First-principles data

r²SCAN predicts that the Rh-Cu-Ga compound RhCuGa<sub>2</sub> in Cmme, No. 67 has an elastic modulus c<sub>44</sub> of 81.4 GPa, an elastic modulus c<sub>55</sub> of 50.1 GPa and an elastic modulus c<sub>66</sub> of 93.3 GPa.